formula	space group	case	theory	result
ZnFeCrO4	Imma	at 600 K	r²SCAN+U	intragrain lattice thermal conductivity along a for a grain size of 100 nm 6.3 W/(m·K); lattice thermal conductivity κ_L of an individual 100 nm crystallite along the b axis 7.2 W/(m·K); κ_L ∥ c (within one 100 nm grain) 5.8 W/(m·K)
BaNiF5	P212121	at 600 K	r²SCAN+U	intragrain lattice thermal conductivity along a for a grain size of 100 nm 0.84 W/(m·K); lattice thermal conductivity κ_L of an individual 100 nm crystallite along the b axis 0.88 W/(m·K); κ_L ∥ c (within one 100 nm grain) 0.97 W/(m·K)
CaSc2TiO6	R3	at 300 K	r2SCAN	intragrain lattice thermal conductivity along a for a grain size of 100 nm 4.7 W/(m·K); lattice thermal conductivity κ_L of an individual 100 nm crystallite along the b axis 4.7 W/(m·K); κ_L ∥ c (within one 100 nm grain) 4.5 W/(m·K)
orthorhombic CsPbPO4	No. 62	temperature: 300 K	r2SCAN	intragrain lattice thermal conductivity along a for a grain size of 100 nm 0.63 W/(m·K); κ_L ∥ c (within one 100 nm grain) 0.49 W/(m·K)
rhombohedral CaNiF6	No. 148	temperature: 300 K	r²SCAN+U	intragrain lattice thermal conductivity along a for a grain size of 100 nm 1.2 W/(m·K); lattice thermal conductivity κ_L of an individual 100 nm crystallite along the b axis 1.2 W/(m·K); κ_L ∥ c (within one 100 nm grain) 1.5 W/(m·K)
orthorhombic ordered Ba1.5Ca0.5Si	No. 72	temperature: 300 K	r2SCAN	intragrain lattice thermal conductivity along a for a grain size of 100 nm 0.67 W/(m·K); lattice thermal conductivity κ_L of an individual 100 nm crystallite along the b axis 0.73 W/(m·K); κ_L ∥ c (within one 100 nm grain) 1.3 W/(m·K)
chalcopyrite silver aluminum sulfide	No. 122	temperature: 300 K	r2SCAN	intragrain lattice thermal conductivity along a for a grain size of 100 nm 0.96 W/(m·K); lattice thermal conductivity κ_L of an individual 100 nm crystallite along the b axis 0.96 W/(m·K); κ_L ∥ c (within one 100 nm grain) 0.93 W/(m·K)
triclinic Mn2FeGaO6	No. 1	temperature: 600 K	r²SCAN+U	intragrain lattice thermal conductivity along a for a grain size of 100 nm 3.3 W/(m·K); lattice thermal conductivity κ_L of an individual 100 nm crystallite along the b axis 3.2 W/(m·K); κ_L ∥ c (within one 100 nm grain) 3.5 W/(m·K)